r2SCAN+rVV10 gives rhombohedral Ga2SrI6 (space group R3, no. 146) a volume of the unit cell (hexagonal axes, Z = 3) of 1119 Å³. r2SCAN+rVV10 predicts that rhombohedral PN3H6F2 (space group R32, no. 155) has a cell volume V (hexagonal axes) of 324.0 Å³, a number of formula units Z of 3 and a volume per atom of 9.000 Å³. r2SCAN+rVV10 predicts that monoclinic AlYBaTe4 (space group P21/m, no. 11) has a cell volume of 479.1 Å³, a number of atoms in the cell of 14 and a volume per atom of 34.22 Å³. r²SCAN predicts that orthorhombic TaZr3N2 (space group Cmcm, no. 63) has a conventional cell volume of 368.4 Å³, a number of formula units Z of 4 and a volume per atom of 15.35 Å³.